According to CHGNet 0.3.0 (machine-learned potential), wurtzite indium nitride (space group P6₃mc) has a conventional cell volume of 64.38 Å³ and a number of formula units Z of 2.